Simulation summary

| Compound | Symmetry | Method | Unit-cell volume [Å³] | Number of atoms in the cell | Volume per atom [Å³] |
|---|---|---|---|---|---|
| ScCu3 | Pmmn | r2SCAN meta-GGA | 110.9 | 8 | 13.86 |